We ran r2SCAN+U+rVV10 on RbK2TiCl6 (#1) and found that its conduction-band effective mass is 24.00 m₀.
We ran DFT-HSE06 on CdZn5Se2Te4 (#156) and found that its conduction-band effective mass is 0.13 m₀.
We ran HSE06+D3 on C10H9N3 (P-1) (remark: doubtful) and found that its conduction-band effective mass is 5.64 m₀.
We ran r2SCAN+D3(BJ) on Zn4SeS3Br4 (#1) and found that its conduction-band effective mass is 0.45 m₀.
We ran r2SCAN+rVV10 on C11H18N8O3 (Pmn21) and found that its conduction-band effective mass is 19.00 m₀.
We ran DFT-r2SCAN on Na3H2Cl (#164) and found that its conduction-band effective mass is 0.59 m₀.
When Cs2H4AsPO8 (#5) is calculated with DFT-r2SCAN, the conduction-band effective mass is 0.56 m₀.
We ran DFT-r2SCAN on MgZn2O3 (#44) and found that its conduction-band effective mass is 0.28 m₀.
When NaCa2SbO (#123) is calculated with DFT-PBEsol, the conduction-band effective mass is 0.14 m₀.
We ran r2SCAN+rVV10 on (PH4)(HI2) (#8) and found that its conduction-band effective mass is 0.70 m₀.
When CuH10As4O16 (#2) is calculated with r2SCAN+rVV10, the conduction-band effective mass is 32.00 m₀.
When Ne (Im-3m) is calculated with HSE06+D3, the conduction-band effective mass is 0.77 m₀. When Ne (solid, Fm-3m) is measured, the electron mass is 0.5 m_e (from Wannier series of methyl iodide impurity, impurity absorption spectra).
We ran r2SCAN+rVV10 on Pb4I3Br5 (#156) and found that its conduction-band effective mass is 0.56 m₀.
When Ba2Mg2Sb2O (#194) is calculated with DFT-PBEsol, the conduction-band effective mass is 0.28 m₀.
When Am4Zr3TiO14 (#166) is calculated with DFT-r2SCAN, the conduction-band effective mass is 10.00 m₀.
When Ca2As2O7 (#2) is calculated with DFT-r2SCAN, the conduction-band effective mass is 0.50 m₀.
We ran DFT-r2SCAN on SrMgHgN2 (#107) and found that its conduction-band effective mass is 0.58 m₀.
When NiRuF6 (#148) is calculated with r2SCAN+U, the conduction-band effective mass is 18.00 m₀.
We ran DFT-PBEsol on Cd5Mg3Se4Te4 (#160) and found that its conduction-band effective mass is 0.10 m₀.
We ran r2SCAN+U on VSb4O12 (#1) and found that its conduction-band effective mass is 2.80 m₀.
When KMgBiCl6 (#149) is calculated with DFT (LDA), the conduction-band effective mass is 1.42 m₀.
When CuC2N3 (Pnma) (-2% biaxial strain in the (001) plane) is calculated with DFT-PBEsol, the conduction-band effective mass is 0.71 m₀.
We ran DFT-PBEsol on NaHCl2 (Pnnm) (+3% uniaxial strain along [010]) and found that its conduction-band effective mass is 0.42 m₀.
We ran DFT-PBEsol on Ra4TeSH4 (Cmmm) and found that its conduction-band effective mass is 0.35 m₀.